Calculated properties

Sn$_{3}$GeO$_{8}$ (No. 71)
functional: PET-OMAD-S+D3(BJ) (machine-learned potential)
cell volume V: 271.9 Å³
number of atoms in the cell: 24

lithium hafnate (No. 15)
functional: DFT (LDA)
cell volume V: 227.6 Å³
number of atoms in the cell: 24
volume per atom: 9.482 Å³

zinc antimonide (ZnSb$_{2}$) (No. 71)
functional: PET-MAD-S 1.6 (machine-learned potential)
cell volume V (Z = 4): 294.1 Å³
volume per atom: 24.51 Å³

brookite titania (No. 61)
functional: Buckingham (force field)
cell volume V (24 atoms): 253.6 Å³

rock-salt thorium mononitride (No. 225)
functional: PET-MAD-S 1.6 (machine-learned potential)
cell volume V (Z = 4): 134.6 Å³

Sc-Ti-Zn-Al compound ScTiZn$_{4}$Al$_{2}$ (No. 123)
functional: hybrid DFT (HSE06)
cell volume V: 127.8 Å³
number of atoms in the cell: 8

Hf-Ni-Zn compound Hf$_{2}$NiZn (No. 123)
functional: DFT (r2SCAN)
cell volume V (Z = 1): 67.00 Å³

Na$_{3}$SI (No. 221)
functional: WC
cell volume V: 147.5 Å³
number of formula units Z: 1

lanthanum nickel silicide (La$_{2}$NiSi$_{3}$) (No. 25)
functional: MS-PBEl
cell volume V (Z = 1): 125.1 Å³

TiIn (P4/mmm)
functional: DFT (r2SCAN)
cell volume V: 38.70 Å³
number of formula units Z: 1
volume per atom: 19.35 Å³

Heusler Ni$_{2}$HfAl
functional: AM05
cell volume V: 217.9 Å³
number of formula units Z: 4

RbCuGeF$_{6}$ (No. 149)
functional: PBEsol+D3(BJ)
cell volume V: 147.2 Å³
number of formula units Z: 1

GaAl$_{3}$BAs$_{5}$ (No. 160)
functional: GFN1-xTB (tight binding)
cell volume V (hexagonal axes, 30 atoms): 612.3 Å³
volume per atom: 20.41 Å³

zinc-blende SnGe
functional: PET-OMat-S (machine-learned potential)
cell volume V: 240.0 Å³
number of atoms in the cell: 8

dysprosium aluminum silicide (DyAl$_{2}$Si$_{2}$) (No. 164)
functional: DFT (r2SCAN)
cell volume V: 99.40 Å³
number of formula units Z: 1

Co2IrB (Pnma)
functional: DFT (r2SCAN)
cell volume V (16 atoms): 165.1 Å³

calcium tellurate (No. 13)
functional: AM05
cell volume V: 159.1 Å³
number of atoms in the cell: 12

cubic SrRuO3 (Pm-3m)
functional: DFT (r2SCAN)
cell volume V: 61.08 Å³
number of formula units Z: 1

CoNi3SiGe (P-6m2)
functional: DFT (r2SCAN)
cell volume V: 66.12 Å³
number of formula units Z: 1

Mg-Ni-Al compound MgNiAl$_{5}$ (No. 10)
functional: DFT (r2SCAN)
cell volume V (28 atoms): 455.3 Å³

Co-Al compound CoAl$_{5}$ (No. 47)
functional: DFT-PBEsol
cell volume V (6 atoms): 86.05 Å³
volume per atom: 14.34 Å³

La-Pd-Ni-Zn compound La$_{3}$Pd$_{2}$Ni$_{2}$Zn$_{4}$ (No. 71)
functional: DFT-PBE
cell volume V: 439.6 Å³
number of atoms in the cell: 22

α-PbO2-type stannic oxide
functional: DFT-PBEsol
cell volume V (Z = 4): 143.6 Å³

potassium germanium iodide (No. 9)
functional: r2SCAN+rVV10
cell volume V (20 atoms): 746.0 Å³
volume per atom: 37.30 Å³